DFT results

a dielectric-dependent hybrid + SOC run on interface of barium stannate with barium zirconate (substrate: LaYO3(001)) finished: valence band offset Ev(BaSnO3) − Ev(BaZrO3) = -0.0705 eV, theoretical energy gap of BaSnO3 = 2.45 eV, theoretical energy gap of BaZrO3 = 5.10 eV
HSE06 + SOC run on interface of AlAsSb (56.25% Sb) with MgSeTe (12.5% Te) (substrate: InP(110)) finished: valence band offset Ev(AlAs0.4375Sb0.5625) − Ev(MgSe0.875Te0.125) = 1.745 eV, theoretical energy gap of AlAs0.4375Sb0.5625 = 1.399 eV, theoretical energy gap of MgSe0.875Te0.125 = 3.084 eV
HSE06 + SOC run on In0.25Ga0.75N/GaN on GaN(10−10) (remark: this method failed a lab check: barrier for holes) finished: valence band offset Ev(In0.25Ga0.75N) − Ev(GaN) = 0.204 eV
a dielectric-dependent hybrid + SOC run on interface of Sr0.5Pb0.5Zr0.5Sn0.5O3 with strontium zirconate (substrate: PrScO3(001)) finished: valence band offset Ev(Sr0.5Pb0.5Zr0.5Sn0.5O3) − Ev(SrZrO3) = 1.150 eV, theoretical energy gap of Sr0.5Pb0.5Zr0.5Sn0.5O3 = 4.330 eV, theoretical energy gap of SrZrO3 = 5.876 eV
a dielectric-dependent hybrid + SOC run on interface of Ba0.5Sr0.5ZrO3 with strontium zirconate (substrate: Ba0.5Sr0.5HfO3(001)) finished: valence band offset Ev(Ba0.5Sr0.5ZrO3) − Ev(SrZrO3) = 0.0854 eV, theoretical energy gap of Ba0.5Sr0.5ZrO3 = 5.49 eV, theoretical energy gap of SrZrO3 = 5.91 eV
a dielectric-dependent hybrid + SOC run on PbSnO3/Sr0.5Ca0.5Zr0.5Sn0.5O3 on PbSnO3(001) finished: valence band offset Ev(PbSnO3) − Ev(Sr0.5Ca0.5Zr0.5Sn0.5O3) = 1.257 eV, theoretical energy gap of PbSnO3 = 3.003 eV, theoretical energy gap of Sr0.5Ca0.5Zr0.5Sn0.5O3 = 6.523 eV
a dielectric-dependent hybrid + SOC run on interface of Ba0.5Pb0.5HfO3 with Ba0.5Pb0.5Sn0.75Ti0.25O3 (substrate: Ba0.5Pb0.5HfO3(001)) finished: valence band offset Ev(Ba0.5Pb0.5HfO3) − Ev(Ba0.5Pb0.5Sn0.75Ti0.25O3) = 0.481 eV, theoretical energy gap of Ba0.5Pb0.5HfO3 = 4.485 eV, theoretical energy gap of Ba0.5Pb0.5Sn0.75Ti0.25O3 = 3.900 eV
HSE06 + SOC run on interface of gallium nitride with In0.0625Al0.8125Ga0.125N (substrate: GaN(10−10)) (remark: this method failed a lab check: barrier for holes) finished: valence band offset Ev(GaN) − Ev(In0.0625Al0.8125Ga0.125N) = 0.465 eV
HSE06 + SOC run on interface of ZnCdS (93.75% Zn) with GaAsP (68.75% P) (substrate: Al0.9375Ga0.0625P(110)) finished: valence band offset Ev(Zn0.9375Cd0.0625S) − Ev(GaAs0.3125P0.6875) = -1.301 eV, theoretical energy gap of Zn0.9375Cd0.0625S = 3.130 eV, theoretical energy gap of GaAs0.3125P0.6875 = 1.969 eV
a dielectric-dependent hybrid + SOC run on interface of Na0.5Ag0.5Ta0.75Sb0.25O3 with potassium tantalate (substrate: KTaO3(001)) finished: valence band offset Ev(Na0.5Ag0.5Ta0.75Sb0.25O3) − Ev(KTaO3) = 0.454 eV, theoretical energy gap of Na0.5Ag0.5Ta0.75Sb0.25O3 = 3.634 eV, theoretical energy gap of KTaO3 = 3.775 eV
a dielectric-dependent hybrid + SOC run on interface of β-Al0.75In0.25GaO3 with β-Ga2O3 (substrate: β-Ga2O3(−201)) (remark: this method failed a lab check: barrier for holes) finished: valence band offset Ev(β-Al0.75In0.25GaO3) − Ev(β-Ga2O3) = 0.067 eV
a dielectric-dependent hybrid + SOC run on NaNbO3/Sr0.5Pb0.5Hf0.5Ti0.5O3 on SrTiO3(001) finished: valence band offset Ev(NaNbO3) − Ev(Sr0.5Pb0.5Hf0.5Ti0.5O3) = -1.138 eV, theoretical energy gap of NaNbO3 = 3.481 eV, theoretical energy gap of Sr0.5Pb0.5Hf0.5Ti0.5O3 = 3.354 eV
a dielectric-dependent hybrid + SOC run on interface of Sr0.5Pb0.5Ti0.5Ge0.5O3 with K0.5Na0.5TaO3 (substrate: SrTiO3(001)) finished: valence band offset Ev(Sr0.5Pb0.5Ti0.5Ge0.5O3) − Ev(K0.5Na0.5TaO3) = 1.151 eV, theoretical energy gap of Sr0.5Pb0.5Ti0.5Ge0.5O3 = 3.562 eV, theoretical energy gap of K0.5Na0.5TaO3 = 4.009 eV
a dielectric-dependent hybrid + SOC run on interface of β-Al0.5In0.5GaO3 with β-(In0.125Ga0.875)2O3 (substrate: β-(In0.125Ga0.875)2O3(010)) (remark: this method failed a lab check: barrier for holes) finished: valence band offset Ev(β-Al0.5In0.5GaO3) − Ev(β-(In0.125Ga0.875)2O3) = 0.213 eV
HSE06 + SOC run on interface of gallium arsenide with InAlP (50% In) (substrate: GaAs(110)) finished: valence band offset Ev(GaAs) − Ev(In0.5Al0.5P) = 0.750 eV, theoretical energy gap of GaAs = 1.30 eV, theoretical energy gap of In0.5Al0.5P = 2.17 eV; vs lab value: the interface of GaAs with In0.5Al0.5P: valence band offset = 0.62 eV (GaAs's edge is the higher)
HSE06 + SOC run on interface of ZnMgSe (50% Zn) with germanium (substrate: Ge(110)) finished: valence band offset Ev(Zn0.5Mg0.5Se) − Ev(Ge) = -1.933 eV, theoretical energy gap of Zn0.5Mg0.5Se = 2.866 eV, theoretical energy gap of Ge = 0.716 eV
a dielectric-dependent hybrid + SOC run on interface of lanthanum scandate with Sr0.5Pb0.5SnO3 (substrate: Sr0.5Pb0.5SnO3(001)) finished: valence band offset Ev(LaScO3) − Ev(Sr0.5Pb0.5SnO3) = -0.432 eV, theoretical energy gap of LaScO3 = 6.162 eV, theoretical energy gap of Sr0.5Pb0.5SnO3 = 3.290 eV
a dielectric-dependent hybrid + SOC run on interface of CaZr0.75Sn0.25O3 with potassium tantalate (substrate: SrTiO3(001)) finished: valence band offset Ev(CaZr0.75Sn0.25O3) − Ev(KTaO3) = -0.173 eV, theoretical energy gap of CaZr0.75Sn0.25O3 = 6.589 eV, theoretical energy gap of KTaO3 = 3.854 eV
a dielectric-dependent hybrid + SOC run on interface of β-(Al0.625Ga0.375)2O3 with β-AlGaO3 (substrate: β-Al1.25In0.25Ga0.5O3(001)) (remark: this method failed a lab check: barrier for holes) finished: valence band offset Ev(β-(Al0.625Ga0.375)2O3) − Ev(β-AlGaO3) = -0.102 eV
a dielectric-dependent hybrid + SOC run on interface of lanthanum gallate with calcium hafnate (substrate: CaSnO3(001)) finished: valence band offset Ev(LaGaO3) − Ev(CaHfO3) = 0.359 eV, theoretical energy gap of LaGaO3 = 5.580 eV, theoretical energy gap of CaHfO3 = 6.714 eV
a dielectric-dependent hybrid + SOC run on interface of lead zirconate with strontium stannate (substrate: PbSn0.75Ti0.25O3(001)) finished: valence band offset Ev(PbZrO3) − Ev(SrSnO3) = 1.45 eV, theoretical energy gap of PbZrO3 = 3.37 eV, theoretical energy gap of SrSnO3 = 4.33 eV
a dielectric-dependent hybrid + SOC run on interface of β-(Al0.375Ga0.625)2O3 with β-Ga2O3 (substrate: β-Al0.5In0.25Ga1.25O3(001)) (remark: this method failed a lab check: barrier for holes) finished: valence band offset Ev(β-(Al0.375Ga0.625)2O3) − Ev(β-Ga2O3) = -0.021 eV
a dielectric-dependent hybrid + SOC run on interface of Sr0.5Pb0.5SnO3 with potassium niobate (substrate: Sr0.5Pb0.5HfO3(001)) finished: valence band offset Ev(Sr0.5Pb0.5SnO3) − Ev(KNbO3) = 0.138 eV, theoretical energy gap of Sr0.5Pb0.5SnO3 = 3.198 eV, theoretical energy gap of KNbO3 = 2.697 eV
a dielectric-dependent hybrid + SOC run on interface of Ba0.5Pb0.5TiO3 with Y0.5Bi0.5Al0.25Sc0.75O3 (substrate: LSAT(001)) finished: valence band offset Ev(Ba0.5Pb0.5TiO3) − Ev(Y0.5Bi0.5Al0.25Sc0.75O3) = -0.022 eV, theoretical energy gap of Ba0.5Pb0.5TiO3 = 2.378 eV, theoretical energy gap of Y0.5Bi0.5Al0.25Sc0.75O3 = 4.042 eV
a dielectric-dependent hybrid + SOC run on interface of KTa0.5Nb0.5O3 with K0.5Ag0.5TaO3 (substrate: SrTiO3(001)) finished: valence band offset Ev(KTa0.5Nb0.5O3) − Ev(K0.5Ag0.5TaO3) = -0.356 eV, theoretical energy gap of KTa0.5Nb0.5O3 = 3.378 eV, theoretical energy gap of K0.5Ag0.5TaO3 = 3.496 eV
HSE06 + SOC run on interface of InAlP (62.5% In) with Hg0.0625Zn0.9375Se0.875Te0.125 (substrate: Ge(110)) finished: valence band offset Ev(In0.625Al0.375P) − Ev(Hg0.0625Zn0.9375Se0.875Te0.125) = 0.040 eV, theoretical energy gap of In0.625Al0.375P = 2.075 eV, theoretical energy gap of Hg0.0625Zn0.9375Se0.875Te0.125 = 1.867 eV
HSE06 + SOC run on MgSe/InP on MgSe(110) finished: valence band offset Ev(MgSe) − Ev(InP) = -1.446 eV, theoretical energy gap of MgSe = 3.523 eV, theoretical energy gap of InP = 1.271 eV
HSE06 + SOC run on interface of Al0.8125Ga0.1875As0.8125Sb0.1875 with magnesium sulfide (substrate: GaAs(110)) finished: valence band offset Ev(Al0.8125Ga0.1875As0.8125Sb0.1875) − Ev(MgS) = 2.75 eV, theoretical energy gap of Al0.8125Ga0.1875As0.8125Sb0.1875 = 1.48 eV, theoretical energy gap of MgS = 4.53 eV
a dielectric-dependent hybrid + SOC run on BiScO3/LaSc0.5In0.5O3 on KNbO3(001) finished: valence band offset Ev(BiScO3) − Ev(LaSc0.5In0.5O3) = 0.791 eV, theoretical energy gap of BiScO3 = 3.518 eV, theoretical energy gap of LaSc0.5In0.5O3 = 6.528 eV
HSE06 + SOC run on InSb/CdTe on InSb(110) finished: valence band offset Ev(InSb) − Ev(CdTe) = 0.708 eV, theoretical energy gap of InSb = 0.0771 eV, theoretical energy gap of CdTe = 1.27 eV; vs lab value: the interface of InSb with CdTe: valence band offset = 0.87 eV (InSb's edge is the higher)
a dielectric-dependent hybrid + SOC run on interface of AgTa0.25Nb0.75O3 with potassium tantalate (substrate: AgTa0.25Nb0.75O3(001)) finished: valence band offset Ev(AgTa0.25Nb0.75O3) − Ev(KTaO3) = 0.856 eV, theoretical energy gap of AgTa0.25Nb0.75O3 = 2.465 eV, theoretical energy gap of KTaO3 = 3.830 eV
a dielectric-dependent hybrid + SOC run on β-Al0.5Ga1.5O3/β-Al1.5In0.5O3 on β-Al0.5Ga1.5O3(001) (remark: this method failed a lab check: barrier for holes) finished: valence band offset Ev(β-Al0.5Ga1.5O3) − Ev(β-Al1.5In0.5O3) = 0.247 eV